crystal  symmetry  functional  position of the strongest Raman peak above 50 cm⁻¹ [1/cm]  Raman efficiency of the most intense line above 50 cm⁻¹ [10⁻⁹ per cm and steradian]  differential Raman cross-section per unit volume summed over all non-LO lines above 50 cm⁻¹ [10⁻⁹ per cm and steradian]  contribution of the strongest Raman mode to the total peak area above 50 cm⁻¹ (without longitudinal optical modes) [%]  maximum phonon frequency ω_max at the Gamma point (no NAC) [1/cm]
AlPBr4Cl4  #115  r²SCAN+D4  440  722.1  1527.5  47  636